Calculated properties

B2CS (R3m, rhombohedral) by PBEsol -> volume of the conventional unit cell (hexagonal axes) 107.2 Å³, number of formula units Z 3
AlBr3 (P21/c, monoclinic) by PET-OMATPES (a learned potential that was trained on r²SCAN), at its own relaxed structure and not DFT's -> volume of the conventional unit cell 552.8 Å³, number of atoms in the cell 16
Pr2Ir3Al9 (Cmcm) by r2SCAN -> volume of the conventional unit cell (Z = 4) 963.8 Å³
MgGeN2 (R3m, rhombohedral) by PET-OMat-S (machine-learned potential) -> volume of the conventional unit cell (hexagonal axes) 147.8 Å³, number of atoms in the cell 12
SrIn2Se4 (I422) by optB88-vdW -> volume of the conventional unit cell 420.4 Å³, number of atoms in the cell 14
SrTi3Ag5 (P21/m) by r2SCAN -> volume of the conventional unit cell 350.8 Å³, number of formula units Z 2
LuGeS (P4/nmm, tetragonal) by PBEsol -> volume of the conventional unit cell 114.3 Å³, number of atoms in the cell 6
gillespite (BaFeSi4O10) by HSEsol -> volume of the conventional unit cell (Z = 4) 904.3 Å³
Fe2GeO5 (P-1, triclinic) by HSE06 -> volume of the conventional unit cell 353.6 Å³, number of atoms in the cell 32, volume per atom 11.05 Å³
SnC (R3m, rhombohedral) by r²SCAN+rVV10 -> volume of the conventional unit cell (hexagonal axes) 670.0 Å³, number of formula units Z 21, volume per atom 15.95 Å³
ScSO (Cmce, orthorhombic) by PET-MAD-S 1.6+D3(BJ) (machine-learned potential) -> volume of the conventional unit cell 331.3 Å³, number of formula units Z 8
Hf6Al2N (Fm-3m) by r2SCAN -> volume of the conventional unit cell 667.6 Å³, number of formula units Z 4, volume per atom 18.54 Å³
KVCl6 (F-43m, cubic) by AM05 -> volume of the conventional unit cell 980.9 Å³, number of atoms in the cell 32, volume per atom 30.65 Å³
zinc-blende BAs by RPBE -> volume of the conventional unit cell (8 atoms) 115.6 Å³, volume per atom 14.45 Å³
Sr2Mn2Ni15 (R-3m, rhombohedral) by r2SCAN -> volume of the conventional unit cell (hexagonal axes) 751.3 Å³, number of formula units Z 3
SnPbSi14 (P-42m, tetragonal) by GFN1-xTB (tight binding) -> volume of the conventional unit cell 375.8 Å³, number of formula units Z 1
Sr3InRhO6 (R-3c, rhombohedral) by r²SCAN+rVV10 -> volume of the conventional unit cell (hexagonal axes) 906.8 Å³, number of formula units Z 6
FeSi-type RuSi (P213) by PET-OMat-S (machine-learned potential) -> volume of the conventional unit cell (8 atoms) 106.1 Å³
Ra2TeF2 (I4/mmm) by r²SCAN+rVV10 -> volume of the conventional unit cell (10 atoms) 286.3 Å³, volume per atom 28.63 Å³
Cu4Sn (I4/m, tetragonal) by PET-MAD-S 1.6 (machine-learned potential) -> volume of the conventional unit cell (10 atoms) 135.5 Å³
AlW4 (I4/m, tetragonal) by EAM (force field) -> volume of the conventional unit cell (Z = 2) 163.9 Å³
Hf2Ga2N (P1, triclinic) by r2SCAN -> volume of the conventional unit cell 1135 Å³, number of atoms in the cell 75
beta-PbO2 (P42/mnm, tetragonal) by AM05 -> volume of the conventional unit cell 85.92 Å³, number of atoms in the cell 6
In4TeSe2S (Cm, monoclinic) by PBE -> volume of the conventional unit cell (16 atoms) 478.7 Å³